{"formula": "LaYO2BrI", "sg": "Imm2", "xc": "vdW-DF-cx", "unit cell volume (24 atoms) [Å³]": 538.3}